Calculated properties

crystal	space group	system	theory	remark	result
ordered Ta$_{0.5}$Nb$_{0.5}$Pd	#123	-	SG4	-	average DOS within approximately ±0.4 eV of the Fermi level 0.718 states/eV per atom; energy relative to the composition-weighted average of NbPd and TaPd in their P4/mmm forms -3.919 meV per atom
Cd$_2$MgSeTe$_2$	#44	Al$_{\mathrm{Cd}}$ (next to 2 Se and 2 Te), site fraction 1/10	HSE06	doubtful: it includes the strain energy of another functional's geometry	energy of substitution 1.1 eV